Calculated properties

r2SCAN meta-GGA run on Ba4P3Pd4 (space group R3) finished: transport spin polarisation Pt (negative for minority spin) = 0.0 %, lowest plasma frequency ωp along any direction = 1.24 eV, largest principal value of the plasma frequency tensor = 1.74 eV, resistivity × mean free path (ρλ) = 47.1 10⁻¹⁶ Ω m², resistivity–mean free path product along the most favorable axis = 32.1 10⁻¹⁶ Ω m², resistivity–mean free path product along the least favorable axis = 61.6 10⁻¹⁶ Ω m²
r2SCAN meta-GGA run on FeSi-type AlPt finished: transport spin polarisation Pt (negative for minority spin) = 0.0 %
r²SCAN+rVV10 run on CuSr (space group P63/mmc) finished: transport spin polarisation Pt (negative for minority spin) = 0.0 %, Fermi velocity (RMS average) = 6.03 10⁵ m/s, lowest plasma frequency ωp along any direction = 3.83 eV, resistivity × mean free path (ρλ) = 20.5 10⁻¹⁶ Ω m², resistivity–mean free path product along the most favorable axis = 19.5 10⁻¹⁶ Ω m², resistivity–mean free path product along the least favorable axis = 21.1 10⁻¹⁶ Ω m²
DFT (PBEsol) run on NaWO3 (space group Pm-3m) finished: transport spin polarisation Pt (negative for minority spin) = 0.0 %
r²SCAN+rVV10 run on D022 NbPd3 (space group I4/mmm) finished: transport spin polarisation Pt (negative for minority spin) = 0.0 %, Fermi velocity (RMS average) = 5.18 10⁵ m/s, lowest plasma frequency ωp along any direction = 3.67 eV, resistivity × mean free path (ρλ) = 13.3 10⁻¹⁶ Ω m², resistivity–mean free path product along the most favorable axis = 11.6 10⁻¹⁶ Ω m², resistivity–mean free path product along the least favorable axis = 19.2 10⁻¹⁶ Ω m²
r²SCAN+rVV10 run on IRe2Y2 (space group R-3m) finished: transport spin polarisation Pt (negative for minority spin) = 0.0 %, Fermi velocity (RMS average) = 4.03 10⁵ m/s, lowest plasma frequency ωp along any direction = 0.72 eV, resistivity × mean free path (ρλ) = 41.4 10⁻¹⁶ Ω m², resistivity–mean free path product along the most favorable axis = 29.3 10⁻¹⁶ Ω m², resistivity–mean free path product along the least favorable axis = 238.7 10⁻¹⁶ Ω m²
r²SCAN+rVV10 run on BiLaLuO2 (space group P4/mmm) finished: transport spin polarisation Pt (negative for minority spin) = 0.0 %, Fermi velocity (RMS average) = 11.42 10⁵ m/s, lowest plasma frequency ωp along any direction = 0.15 eV, resistivity × mean free path (ρλ) = 26.8 10⁻¹⁶ Ω m², resistivity–mean free path product along the most favorable axis = 17.9 10⁻¹⁶ Ω m², highest plasma frequency ωp in any direction = 5.60 eV
r2SCAN meta-GGA run on AlIrY (space group Pnma) finished: transport spin polarisation Pt (negative for minority spin) = 0.0 %, lowest plasma frequency ωp along any direction = 2.07 eV, largest principal value of the plasma frequency tensor = 4.41 eV, resistivity × mean free path (ρλ) = 17.1 10⁻¹⁶ Ω m², resistivity–mean free path product along the most favorable axis = 10.9 10⁻¹⁶ Ω m², resistivity–mean free path product along the least favorable axis = 46.9 10⁻¹⁶ Ω m²
r²SCAN+rVV10 run on CaZnSi (space group P63/mmc) finished: transport spin polarisation Pt (negative for minority spin) = 0.0 %, Fermi velocity (RMS average) = 3.65 10⁵ m/s, lowest plasma frequency ωp along any direction = 1.26 eV, resistivity × mean free path (ρλ) = 92.0 10⁻¹⁶ Ω m², resistivity–mean free path product along the most favorable axis = 91.5 10⁻¹⁶ Ω m², resistivity–mean free path product along the least favorable axis = 92.3 10⁻¹⁶ Ω m²
r²SCAN+rVV10 run on barium silicide (space group R-3m) finished: transport spin polarisation Pt (negative for minority spin) = 0.0 %, Fermi velocity (RMS average) = 4.51 10⁵ m/s, lowest plasma frequency ωp along any direction = 2.01 eV, resistivity × mean free path (ρλ) = 31.3 10⁻¹⁶ Ω m², resistivity–mean free path product along the most favorable axis = 18.6 10⁻¹⁶ Ω m², resistivity–mean free path product along the least favorable axis = 47.5 10⁻¹⁶ Ω m²
r²SCAN+rVV10 run on KMo2ReTe3 (space group P21/m) finished: transport spin polarisation Pt (negative for minority spin) = 0.0 %, Fermi velocity (RMS average) = 3.86 10⁵ m/s, lowest plasma frequency ωp along any direction = 0.38 eV, resistivity × mean free path (ρλ) = 48.7 10⁻¹⁶ Ω m², resistivity–mean free path product along the most favorable axis = 17.3 10⁻¹⁶ Ω m², resistivity–mean free path product along the least favorable axis = 562.5 10⁻¹⁶ Ω m²
r2SCAN meta-GGA run on LuNiPSi2 (space group Cmmm) finished: transport spin polarisation Pt (negative for minority spin) = 0.0 %, lowest plasma frequency ωp along any direction = 2.85 eV, largest principal value of the plasma frequency tensor = 6.03 eV, resistivity × mean free path (ρλ) = 20.5 10⁻¹⁶ Ω m², resistivity–mean free path product along the most favorable axis = 14.1 10⁻¹⁶ Ω m², resistivity–mean free path product along the least favorable axis = 45.7 10⁻¹⁶ Ω m²
r2SCAN meta-GGA run on AlGa2Rh (space group P42/mnm) finished: transport spin polarisation Pt (negative for minority spin) = 0.0 %, lowest plasma frequency ωp along any direction = 1.69 eV, largest principal value of the plasma frequency tensor = 2.10 eV, resistivity × mean free path (ρλ) = 60.2 10⁻¹⁶ Ω m², resistivity–mean free path product along the most favorable axis = 46.5 10⁻¹⁶ Ω m², resistivity–mean free path product along the least favorable axis = 70.7 10⁻¹⁶ Ω m²
r2SCAN meta-GGA run on AgHgMn2 (space group Fm-3m) finished: transport spin polarisation Pt (negative for minority spin) = 0.0 %, lowest plasma frequency ωp along any direction = 5.70 eV, largest principal value of the plasma frequency tensor = 5.70 eV, resistivity × mean free path (ρλ) = 10.3 10⁻¹⁶ Ω m², resistivity–mean free path product along the most favorable axis = 10.3 10⁻¹⁶ Ω m², resistivity–mean free path product along the least favorable axis = 10.3 10⁻¹⁶ Ω m²
r2SCAN meta-GGA run on CsTe2Y3Zn4 (space group P63/mmc) finished: transport spin polarisation Pt (negative for minority spin) = 0.0 %, largest principal value of the plasma frequency tensor = 2.45 eV, resistivity × mean free path (ρλ) = 54.5 10⁻¹⁶ Ω m², resistivity–mean free path product along the most favorable axis = 39.2 10⁻¹⁶ Ω m², Fermi velocity (RMS average) = 3.61 10⁵ m/s
r²SCAN+rVV10 run on AuCd3Ti (space group P4/nmm) finished: transport spin polarisation Pt (negative for minority spin) = 0.0 %, Fermi velocity (RMS average) = 7.54 10⁵ m/s, lowest plasma frequency ωp along any direction = 3.54 eV, resistivity × mean free path (ρλ) = 14.4 10⁻¹⁶ Ω m², resistivity–mean free path product along the most favorable axis = 12.1 10⁻¹⁶ Ω m², resistivity–mean free path product along the least favorable axis = 23.4 10⁻¹⁶ Ω m²